Q: What does PET-MAD-S 1.6 (machine-learned potential) give for ScPdAg (space group Cmcm)?
A: The volume is 18 A^3/atom.

Task: estimate the r²SCAN result for K3CrRh2Se6 (space group C2/m).
Answer: Curie-Weiss temperature θ<sub>CW</sub> -11 K

Task: estimate the r²SCAN result for Zr<sub>54</sub>Ta<sub>46</sub> metallic glass (at.%) (remark: a learned potential made the glass).
Answer: mass density 10.466 g/cm^3, average coordination number 12.46, average bond length 3.107 angstrom and energy of formation ΔE<sub>f</sub> 0.183 eV atom⁻¹

Task: estimate the r²SCAN result for Sr3Ag3Al8 (space group Immm).
Answer: plasma energy ħω_p 3.68 eV, v<sub>F</sub>,rms 5.92 ×10⁵ m/s, ρ<sub>0</sub> × λ 22.3 ×10⁻¹⁶ Ω m², min. plasma freq. 3.38 eV, maximum plasma frequency 3.88 eV and ρ × λ (best axis) 19.8 ×10⁻¹⁶ Ω m²

Q: What does r2SCAN shifted to the HSE06 gap give for DyAg5F8 (space group I-4)?
A: The ordinary index n<sub>o</sub> at 589 nm (E ⊥ c) is 1.83 and the refractive index along the c axis at 589 nm is 1.82.

Q: What does PBEsol+DMFT at 600 K with a fixed double counting give for TiVN<sub>2</sub> (space group P4/mmm)?
A: The magnetic-ion contribution to the states at the poorer edge of the DMFT gap (0 if there is no gap or a wide band sets it) is 0.00 %.

Task: estimate the r²SCAN result for VMo2Si (space group P42/mmc).
Answer: formation energy -0.4 eV atom⁻¹

Q: What does rVV10 give for VSn2S6 (space group C2/m)?
A: The total magnetic moment per atom is 0.1 μB/atom.

Q: What does r²SCAN give for Tb<sub>5</sub>Ni<sub>2</sub>In<sub>4</sub> (space group Pbam) (remark: metallic, and in good metals electrons carry most of the heat)?
A: The B/G is 1.87, the longitudinal sound velocity v<sub>L</sub> is 3.72 km s⁻¹, the shear sound velocity is 2.08 km s⁻¹, the average speed of sound is 2.32 km s⁻¹, the θ<sub>Debye</sub> is 241 K and the minimum lattice thermal conductivity is 0.54 W/(m·K).

Task: estimate the r²SCAN result for Zr<sub>2</sub>Pd<sub>2</sub>AgAuIn<sub>2</sub> (space group P-4m2).
Answer: N(E<sub>F</sub>) 0.39 per eV per atom

Q: What does rev-vdW-DF2 give for PdPb2 (space group I4/mcm)?
A: The density of states within about 0.2 eV of the Fermi energy is 0.490 states/eV per atom.

Q: What does GGA-PBEsol give for TaV3N4 (space group Cmm2)?
A: The lowest Γ-point phonon frequency excluding acoustic modes (imaginary reported as negative) is 241.7 cm⁻¹.